MgSn5Te6 (C2/m)
functional: r2SCAN+SOC
valence spin splitting: 0.00 meV
valence spin splitting coefficient α: 0.00 eV Å
conduction spin splitting: 0.00 meV
conduction spin splitting coefficient α: 0.00 eV Å

BaHAsO4·H2O (Pbca, no. 61)
functional: r²SCAN
energy above hull: 0.0 meV/atom
cohesive energy: 4.35 eV/atom
density: 3.93 g/cm³
expt.: BaHAsO4(H2O) (orthorhombic): density = 3.93 g/cm³